Computed values

LiAlB14 (Imma); r2SCAN; gap slope with pressure: -2.4 meV/GPa; theoretical gap slope with log volume: 0.49 eV; theoretical least direct gap slope with log volume: -0.47 eV; hydrostatic bulk modulus: 199 GPa
GaNb3O9 (Pmc21); r2SCAN; gap slope with pressure: 29.5 meV/GPa; theoretical gap slope with log volume: -3.75 eV; theoretical least direct gap slope with log volume: -3.33 eV; hydrostatic bulk modulus: 127 GPa
AgAlSe2 (P42/m); r2SCAN+rVV10; gap slope with pressure: -96.7 meV/GPa; theoretical gap slope with log volume: 1.41 eV; theoretical least direct gap slope with log volume: -1.44 eV; hydrostatic bulk modulus: 14.6 GPa
AgCuIn2Te2Se2 (C2); r2SCAN+rVV10; gap slope with pressure: 40.3 meV/GPa; theoretical gap slope with log volume: -2.14 eV; theoretical least direct gap slope with log volume: -2.14 eV; hydrostatic bulk modulus: 53.1 GPa
NiGa2Se4 (P-3m1); r2SCAN+rVV10; gap slope with pressure: 54.1 meV/GPa; theoretical gap slope with log volume: -1.98 eV; theoretical least direct gap slope with log volume: -2.00 eV; log moment slope with log volume: 0.17; hydrostatic bulk modulus: 36.5 GPa
PdSiS3 (C2/m); r2SCAN+rVV10; gap slope with pressure: -59.1 meV/GPa; theoretical gap slope with log volume: 1.34 eV; theoretical least direct gap slope with log volume: 0.65 eV; hydrostatic bulk modulus: 22.6 GPa
La6RhGe2S14 (P1); r2SCAN; gap slope with pressure: -27.4 meV/GPa; theoretical gap slope with log volume: 1.72 eV; theoretical least direct gap slope with log volume: 1.15 eV; log moment slope with log volume: 0.06; hydrostatic bulk modulus: 62.7 GPa
MnAsO4 (P21/c); r2SCAN+U; gap slope with pressure: -6.2 meV/GPa; theoretical gap slope with log volume: 0.39 eV; theoretical least direct gap slope with log volume: 1.33 eV; log moment slope with log volume: 0.12; hydrostatic bulk modulus: 63.1 GPa
BaIrSbO6 (P312); r2SCAN; gap slope with pressure: 1.2 meV/GPa; theoretical gap slope with log volume: -0.11 eV; theoretical least direct gap slope with log volume: -0.46 eV; log moment slope with log volume: 0.09; hydrostatic bulk modulus: 87.3 GPa
Ti3Pd4As4 (I-42m); r2SCAN; gap slope with pressure: -3.6 meV/GPa; theoretical gap slope with log volume: 0.46 eV; theoretical least direct gap slope with log volume: 0.14 eV; hydrostatic bulk modulus: 127 GPa
In2SnSe4 (P-42m); r2SCAN+rVV10; gap slope with pressure: -67.8 meV/GPa; theoretical gap slope with log volume: 1.94 eV; theoretical least direct gap slope with log volume: 2.99 eV; hydrostatic bulk modulus: 28.5 GPa
C16H20S2Si2 (P21/c); r2SCAN+rVV10; gap slope with pressure: -94.2 meV/GPa; theoretical gap slope with log volume: 0.89 eV; theoretical least direct gap slope with log volume: 0.56 eV; hydrostatic bulk modulus: 9.5 GPa
Sr2CrNbO6 (Fm-3m); r2SCAN+U; gap slope with pressure: -22.4 meV/GPa; theoretical gap slope with log volume: 4.03 eV; theoretical least direct gap slope with log volume: 3.44 eV; log moment slope with log volume: 0.23; hydrostatic bulk modulus: 180 GPa
AgGaO(SO4) (C2/c); r2SCAN; gap slope with pressure: 34.3 meV/GPa; theoretical gap slope with log volume: -2.94 eV; theoretical least direct gap slope with log volume: -3.06 eV; hydrostatic bulk modulus: 85.7 GPa
SrBi4Fe4TiO15 (Cm); r2SCAN+U; gap slope with pressure: 13.1 meV/GPa; theoretical gap slope with log volume: -0.92 eV; log moment slope with log volume: 0.07; hydrostatic bulk modulus: 70.1 GPa
Mg2NbMoO6 (R3); r2SCAN+U; gap slope with pressure: -8.0 meV/GPa; theoretical gap slope with log volume: 1.44 eV; theoretical least direct gap slope with log volume: 1.06 eV; log moment slope with log volume: 0.15; hydrostatic bulk modulus: 180 GPa